DFT results

DFT-r2SCAN predicts that Sr3Ca4Mg in P4/mmm has an energy of formation of 0.00 eV/atom.

HSE06 + SOC predicts that the GaAs$_{1-x}$P$_x$ (x = 0.1875)–AlP heterointerface (substrate: AlP(001)) has an electron barrier from the first layer into the second of -0.603 eV, a hole barrier from the first layer into the second of 1.20 eV, a calculated first layer's gap of 1.65 eV and a calculated second layer's gap of 2.25 eV.

DFT-r2SCAN gives copper indium fluoride (CuInF$_6$) in R$\bar{3}$ a largest spin moment within a sphere of 1.24 μB.

DFT-r2SCAN predicts that Sc$_4$SiSe$_3$ in I4/mmm has an electrons per atom (filled shells, Sc 3d) of 1.9, a band centre from the Fermi level (filled shells, Sc 3d) of -3.14 eV, an electrons per atom (filled shells, Si 3p) of 3.4, a band centre from the Fermi level (filled shells, Si 3p) of -2.27 eV, an electrons per atom (filled shells, Se 4p) of 4.7 and a band centre from the Fermi level (filled shells, Se 4p) of -4.97 eV.